Ga5P2As2Sb (space group I-4m2) was studied in DFT-LDA, where its orientationally averaged effective hole mass (harmonic average) equals 0.077 m₀.
Within PET-MAD scaled to r2SCAN, in a cluster expansion on structures that the potential relaxed and DFT didn't, Ti3Nb2C3N2 (space group R-3m) (pair: C N) is found to have a degree of antisite disorder at T = 1000 K from an ML-potential cluster expansion rescaled to DFT of 18.9 % and an ordering energy from an MLIP-based cluster expansion, scaled to DFT of 46 meV/atom.
NaBa3BiO6 (space group R-3c) was studied in r2SCAN meta-GGA, where its u_rms of Na along c at 298 K equals 0.090 angstrom, its rms thermal displacement of Na atoms normal to the c axis at 298 K equals 0.122 angstrom, its u_rms of Ba along c at 298 K equals 0.085 angstrom, its rms thermal displacement of Ba atoms normal to the c axis at 298 K equals 0.086 angstrom, its u_rms of Bi along c at 298 K equals 0.064 angstrom and its rms thermal displacement of Bi atoms normal to the c axis at 298 K equals 0.065 angstrom.
ordered PbSe0.5Te0.5 (space group Pmm2) (uniaxial strain ε = +2.4% along [010]) was studied in HSE06 hybrid DFT, where its maximum first-shell Pb–neighbour separation r_max equals 3.453 angstrom and its average transverse strain equals -0.216 %.
A neutral Zn-on-As antisite (Zn_{As}) (next to 1 Hf, 2 La and 3 Zn) in LaZnHfAs3 (space group P2_1/m) (simulation box of 24 atoms) was studied in r2SCAN meta-GGA, where its D(E) averaged from about 0.4 eV below to about 0.4 eV above E_F equals 0.247 states/eV per atom.
Ho5Rh3 (space group P6_3/mcm) was studied in r2SCAN meta-GGA, where its Ho 5d partial density of states at the Fermi level per eV per Ho atom equals 0.73 and its Rh 4d partial density of states at the Fermi level per eV per Rh atom equals 0.26.
Tl2MnSnF6 (space group R-3) was studied in r2SCAN+U, where its n(Tl 6s) per atom summed over filled states equals 1.9, its centre of gravity of the occupied Tl 6s states with respect to the top of the valence band equals -4.21 eV, its n(Tl 6p) per atom summed over filled states equals 0.5, its centre of gravity of the occupied Tl 6p states with respect to the top of the valence band equals -4.76 eV, its n(Mn 3d) per atom summed over filled states equals 5.1 and its centre of gravity of the occupied Mn 3d states with respect to the top of the valence band equals -2.30 eV.
A sheet of V2Se3 was studied in HSE06 hybrid DFT (remark: doubtful: the k-points may have missed a band edge, or a crossing of bands), where its E_vac − E_CBM equals 5.14 eV.
HfNiRhPt (space group Pmmm) was studied in r2SCAN meta-GGA, where its hafnium site moment equals -0.06 Bohr magnetons, its nickel site moment equals 0.53 Bohr magnetons, its rhodium site moment equals 0.21 Bohr magnetons and its platinum site moment equals 0.10 Bohr magnetons.
Within r2SCAN meta-GGA, Sr2PdCu (space group P21/m) is found to have a compression modulus of 35 GPa.
A neutral Hf-on-Nb antisite (site 1 of 3) in Hf2Ti3Nb3C4 (space group P3m1) (48-atom cell, from the pure elements) was studied in r2SCAN+SOC (remark: doubtful: it includes the strain energy of another functional's geometry), where its formation energy equals -0.29 eV.
Within r2SCAN meta-GGA, Ta2Be3Al (space group P6_3/mmc) is found to have a small-sphere absorption in water over the 400–700 nm range of 13 μm²/μm³ and a small-sphere absorption in water over the 700–1350 nm range of 5.1 μm²/μm³.
Mg6Sn2Si (space group Immm) was studied in r2SCAN meta-GGA, where its highest polar LO phonon frequency equals 315 cm-1.
Within r2SCAN+rVV10, Ba5As3H (space group P6_3/mcm) is found to have a H quadrupolar coupling constant C_Q (absolute value) of 0.0024 MHz and a highest nuclear quadrupole resonance frequency of hydrogen of 0.0018 MHz.
Cu2CdB2O6 (space group P2_1/c) was studied in r2SCAN+U, where its average net Bader charge per Cu atom equals 1.23 e, its average net Bader charge per Cd atom equals 1.38 e, its average net Bader charge per B atom equals 2.41 e and its average net Bader charge per O atom equals -1.44 e.
Within r2SCAN+U, Li4MnPtO6 (space group C2) is found to have an electron effective mass along a direction 7° from [101] of 1.0 m₀, an effective mass of electrons along the crystallographic b axis of 2.0 m₀ and an electron effective mass along a direction 7° from [10−1] of 9.2 m₀.